Rh₃CuB₂ (C2/m, No. 12) by DFT (r2SCAN) → energy above hull 72 meV/atom, cohesive energy 5.68 eV/atom, states at Fermi level 0.44 per eV per atom, unenhanced Sommerfeld coefficient 6.24 mJ/(mol K²), density 9.96 g/cm³
Sr₆YRh(BO₃)₆ (R-3, No. 148) by DFT (r2SCAN) → isochoric heat capacity (50 K) 96 J/(mol K), isochoric heat capacity (100 K) 253 J/(mol K), isochoric heat capacity (200 K) 435 J/(mol K), isochoric heat capacity (298 K) 541 J/(mol K), isochoric heat capacity (600 K) 691 J/(mol K), isochoric heat capacity (1000 K) 752 J/(mol K)
MgVRh₂ (Fm-3m, No. 225) by PBEsol+DMFT → electronic heat capacity coefficient γ 18.600 mJ/(mol K²)
Nb₄N₅ (I4/m, No. 87) by r²SCAN, harmonic, at constant volume → harmonic heat capacity at 298 K by r2SCAN 167.4 J/(mol K)
Mg2HgGe (Fm-3m) by DFT (r2SCAN) → lowest optical phonon at the zone centre (negative if imaginary) 70.82 cm⁻¹, mean linear thermal expansion coefficient at 300 K 21.70 10⁻⁶/K, mean Grüneisen parameter at 300 K 1.940, heat capacity at constant pressure at 300 K 99.76 J/(mol K), entropy at 298.15 K 171.36 J/(mol K)
LuFe₂B₂ (I4/mmm, No. 139) by DFT (r2SCAN) → energy above hull 43 meV/atom, cohesive energy 5.63 eV/atom, states at Fermi level 0.31 per eV per atom, unenhanced Sommerfeld coefficient 3.70 mJ/(mol K²), density 9.30 g/cm³
Nb₂MnPd₉ (P4/mmm, No. 123) by DFT (r2SCAN) → energy above hull 22 meV/atom, cohesive energy 4.84 eV/atom, states at Fermi level 0.24 per eV per atom, unenhanced Sommerfeld coefficient 6.7 mJ/(mol K²), density 10.92 g/cm³
SnSiO4 (C2221) by DFT (r2SCAN) → mean linear thermal expansion coefficient at 300 K 20.47 10⁻⁶/K, mean Grüneisen parameter at 300 K 0.388, heat capacity at constant pressure at 300 K 101.58 J/(mol K), entropy at 298.15 K 118.92 J/(mol K)
SrIn₆Sn₂ (P4/mmm, No. 123) by DFT (r2SCAN) → energy above hull 76 meV/atom, cohesive energy 2.68 eV/atom, states at Fermi level 0.41 per eV per atom, unenhanced Sommerfeld coefficient 8.82 mJ/(mol K²), density 6.50 g/cm³, formation energy with spin-orbit coupling -0.156 eV/atom
Sc₂Ni₉In (R-3m, No. 166) by DFT (r2SCAN) → energy above hull 68 meV/atom, cohesive energy 4.63 eV/atom, states at Fermi level 0.82 per eV per atom, unenhanced Sommerfeld coefficient 23.2 mJ/(mol K²), density 7.85 g/cm³
Ta₃Co₃GaSiAs (C222, No. 21) by r²SCAN, harmonic, at constant volume → harmonic heat capacity at 298 K by r2SCAN 202.5 J/(mol K)
HfZrAg2, (110) film, about 7 Å thick, with Ti for the outermost Zr by PBEsol+DMFT → electronic heat capacity coefficient γ 20.516 mJ/(mol K²)
La₄IrS₃ (I4/mmm, No. 139) by r²SCAN+rVV10 → energy above hull 42 meV/atom, cohesive energy 6.21 eV/atom, states at Fermi level 1.04 per eV per atom, unenhanced Sommerfeld coefficient 19.68 mJ/(mol K²), density 6.74 g/cm³, formation energy with spin-orbit coupling -1.993 eV/atom
LaPS (Pnma, No. 62) by DFT (r2SCAN) → vibrational entropy (50 K) 7.2 J/(mol K), vibrational entropy (100 K) 27.0 J/(mol K), vibrational entropy (200 K) 64.5 J/(mol K), vibrational entropy (298 K) 90.9 J/(mol K), vibrational entropy (600 K) 141.3 J/(mol K), vibrational entropy (1000 K) 179.1 J/(mol K)
Pd₂AuZn₃ (P4/mmm, No. 123) by DFT (r2SCAN) → energy above hull 12 meV/atom, cohesive energy 3.14 eV/atom, states at Fermi level 0.28 per eV per atom, unenhanced Sommerfeld coefficient 3.96 mJ/(mol K²), density 11.56 g/cm³, formation energy with spin-orbit coupling -0.464 eV/atom
CaCu₂Al₉ (I4₁/amd, No. 141) by DFT (r2SCAN) → energy above hull 67 meV/atom, cohesive energy 3.66 eV/atom, states at Fermi level 0.39 per eV per atom, unenhanced Sommerfeld coefficient 10.9 mJ/(mol K²), density 3.40 g/cm³